TbPdP (terbium palladium phosphide) in P63/mmc, No. 194 by PBEsol, quasi-harmonic to first order, at constant pressure, with the electrons' part, if any → heat capacity at constant pressure at 300 K by PBEsol 72.0 J/(mol K)
intermetallic YSc in Fd-3m, No. 227 by PBEsol, quasi-harmonic to first order, at constant pressure → heat capacity at constant pressure at 300 K by PBEsol 51.2 J/(mol K)
V12P7 (vanadium phosphide) in P-6, No. 174 by PBEsol, quasi-harmonic to first order, at constant pressure, with the electrons' part, if any → heat capacity at constant pressure at 300 K by PBEsol 412 J/(mol K)
intermetallic Hg3Tl in Pm-3m, No. 221 by PBEsol, quasi-harmonic to first order, at constant pressure, with the electrons' part, if any → heat capacity at constant pressure at 300 K by PBEsol 111.6 J/(mol K)
CaScReH6 (calcium scandium rhenium hydride) in F-43m, No. 216 by PBEsol, quasi-harmonic to first order, at constant pressure → heat capacity at constant pressure at 300 K by PBEsol 126.9 J/(mol K)
PrB6 (praseodymium boride) in Pm-3m, No. 221 by PBEsol, quasi-harmonic to first order, at constant pressure → heat capacity at constant pressure at 300 K by PBEsol 97.3 J/(mol K)
LuNiB4 (lutetium nickel boride) in Cmmm, No. 65 by PBEsol, quasi-harmonic to first order, at constant pressure, with the electrons' part, if any → heat capacity at constant pressure at 300 K by PBEsol 102.6 J/(mol K)
Sc3P2 in Pnma by PBEsol, quasi-harmonic to first order, at constant pressure, with the electrons' part, if any → heat capacity at constant pressure at 300 K by PBEsol 115.5 J/(mol K)
SrAlSi in P-6m2 by PBEsol, quasi-harmonic to first order, at constant pressure → heat capacity at constant pressure at 300 K by PBEsol 70.2 J/(mol K)
intermetallic YbAg3 in Pmmn, No. 59 by PBEsol, quasi-harmonic to first order, at constant pressure, with the electrons' part, if any → heat capacity at constant pressure at 300 K by PBEsol 105.6 J/(mol K)
intermetallic Li3NdBi2 in P-3m1, No. 164 by PBEsol, quasi-harmonic to first order, at constant pressure → heat capacity at constant pressure at 300 K by PBEsol 141.6 J/(mol K)
ordered Sr0.5Ca0.5Tl7 in P4mm, No. 99 by PBEsol, quasi-harmonic to first order, at constant pressure, with the electrons' part, if any → heat capacity at constant pressure at 300 K by PBEsol 213.6 J/(mol K)